According to r2SCAN meta-GGA, the (100) surface of Hf2WTiO8 (space group Imm2) (10.0 Å film) (remark: doubtful) has a magnetic moment of 0.2 μ_B/atom.
At the r2SCAN meta-GGA level, LaRhSi2 (space group Pnma) shows a real permittivity ε′ at 633 nm of 1.7 and an imaginary permittivity ε″ at 633 nm of 15.
According to PBEsol + spin-orbit coupling, tetragonal Sr2Au3ZnGe4 (space group No. 115) has a plasma energy ħω_p of 4.4 eV, a root mean square electron velocity on the Fermi surface of 0.65 ×10⁶ m/s, an ω_log of 9.1 meV, a λ-weighted rms phonon frequency √⟨ω²⟩ of 13 meV, a λ⟨ω²⟩ of 96 meV² and a λ-weighted median phonon energy of 8.8 meV.
At the r²SCAN+U level, VSiF6 (space group R-3) shows a percent expansion of the a axis for 1% volume expansion of 0.50 and a percent change in lattice parameter c per 1% change in volume of -0.01.
According to r2SCAN meta-GGA, Eu5Ta4O15 (space group P-3m1) has a mean atomic volume of 13 A^3/atom.
At the r2SCAN meta-GGA level, substitutional Sn on the Si site at the WSi2(110)/Si(001) interface (1.12×10¹⁴ per cm²) (remark: an idealized interface; this method failed its lab check) shows a site energy w.r.t. the main interface site (substitutional, bulk-like Si) of 0.48 eV, an energy change on moving the dopant from the main interface site to the Si lattice site in the seventh atomic layer on the Si side of 0.44 eV, a relative energy (Si site in the 3rd Si atomic layer vs. main interface site) of 0.24 eV, an energy for Si-site substitution in the second atomic layer of Si with respect to the main interfacial site of 0.14 eV, an energy on the Si site in the first atomic layer of WSi2 relative to the main interface site of 0.23 eV and a substitutional impurity energy in the first atomic plane of silicon, referenced to the principal interfacial site of 0.00 eV.
According to r2SCAN meta-GGA, monoclinic CaNb2O6 (space group No. 12) has a max. phonon frequency of 898 cm⁻¹, a highest zone-centre LO frequency of 898 cm⁻¹, an arithmetic mean of the phonon frequencies of 371 cm⁻¹, a Debye temperature from the first moment of the phonon density of states of 712 K, a largest phonon band gap of 0 cm⁻¹ and a phonon zero-point energy E_ZP of 69.0 meV/atom.
According to r2SCAN meta-GGA, orthorhombic K4BaSi3O9 (space group No. 40) has a max. EO coefficient r_ij of 1.04 pm/V, a maximum n³r of 4.28 pm/V and a maximum electro-optic figure of merit n³r/ε (ε along the field) of 0.57 pm/V.
At the DFT (PBEsol) level, a (100)-oriented film of Cu8Al (about 8 Å thick ({110} on the underlying cubic axes)) (remark: doubtful) shows an electronic density of states near the Fermi level (within about 0.2 eV) of 0.290 states/eV per atom.
According to r2SCAN meta-GGA, orthorhombic In2Ga4AlP7 (space group No. 44) (-2% uniaxial strain along [100]) has a lowest ω_opt(Γ) (< 0 if imaginary) of 52.64 cm⁻¹, an average ε_∞ of 9.145 and a n_avg (long-wavelength limit, mean over directions) of 3.024.
At the r2SCAN meta-GGA level, trigonal Ga2ReN3 (space group No. 143) shows a theoretical E_gap of 0.0 eV.
At the HSE06+D3 level, chalcopyrite CdSiAs2 (space group I-42d) shows a magnetic moment of 0.0 μ_B/atom.
At the DFT (PBEsol) level, In2PSb (space group C2/m) shows an electronic density of states near the Fermi level (within about 0.2 eV) of 0.465 states/eV per atom, an average electron speed at the Fermi level of 8.155 10⁵ m/s, a G_Hill of 21.99 GPa, a Hill-averaged Young's modulus of 59.35 GPa, a ν_H of 0.350 and a v_L (polycrystal) of 3.777 km s⁻¹.
According to r2SCAN meta-GGA, cubic MgSn3 (space group No. 221) has a shear modulus of 12.1 GPa, an elastic modulus (E) of 33.6 GPa, a Poisson's ratio (μ) of 0.39, a density ρ of 6.19 g cm⁻³, a bulk modulus of elasticity of 51.0 GPa and an elastic anisotropy (universal index) of 0.55.
According to r²SCAN+rVV10, CsPbCl3(110) with a TaO2(100) overlayer has a shortest interatomic distance across the interface of 2.48 Å and an interface dipole (ID) of 1.01 eV.
According to r2SCAN meta-GGA, Os-189 Moessbauer spectrometry of monoclinic Yb2RhOsO6 (space group No. 12) has an Os isomer shift relative to a ¹⁸⁹Ir source of 0.89 mm/s.